formula; space group; functional; conventional cell volume [Å³]; number of formula units Z; volume per atom [Å³]
HgSe₂Zn; P3m1; r2SCAN; 104.1; 1; 26.03